Calculated properties

According to r2SCAN meta-GGA, Au1 Ni2 Sn4 [R-3m] has a vibrational entropy (50 K) of 37.1 J/(mol K), a vibrational entropy (100 K) of 107.8 J/(mol K), a vibrational entropy (200 K) of 210.0 J/(mol K), a vibrational entropy (298 K) of 276.5 J/(mol K), a vibrational entropy (600 K) of 396.2 J/(mol K) and a vibrational entropy (1000 K) of 484.4 J/(mol K). According to r2SCAN meta-GGA, Be1 Pa1 Pt1 [P6₃/mmc] has an energy above hull of 7 meV/atom, a cohesive energy of 5.99 eV/atom, a states at Fermi level of 0.75 per eV per atom, an unenhanced Sommerfeld coefficient of 5.34 mJ/(mol K²), a density of 13.66 g/cm³ and a formation energy with spin-orbit coupling of -0.749 eV/atom.